According to a learned potential, harmonic, at constant volume, without any electrons' part, on a structure that the potential relaxed and DFT didn't, Co₂₀CrTa₂B₆ in Fm-3m has a harmonic heat capacity at 298 K by a learned potential of 606 J/(mol K). At the a learned potential, harmonic, at constant volume, on a structure that the potential relaxed and DFT didn't level, WC-type MoN in P-6m2 shows a harmonic heat capacity at 298 K by a learned potential of 39.2 J/(mol K).